Calculated properties

Q: What does PBEsol give for Ba6Sr2MgCa3 (space group Imm2, No. 44)?
A: The mean distance from Mg to its 8 nearest neighbours is 3.771 Å.